Computed values

We ran GGA-PBEsol on stannite Cu2HgGeS4 and found that its unit cell volume is 312.1 Å³ and its number of atoms in the cell is 16. When Ag2CuSbS4 [I-42m] is calculated with r²SCAN, the unit-cell volume (Z = 2) is 357.9 Å³.